Computed values

Q: What does r2SCAN give for AlZnNi6 [P-6m2]?
A: The σ_abs/V for a small spherical nanoparticle in water at λ = 400–700 nm is 18 μm²/μm³ and the σ_abs/V for a small spherical nanoparticle in water at λ = 700–1350 nm is 3.5 μm²/μm³.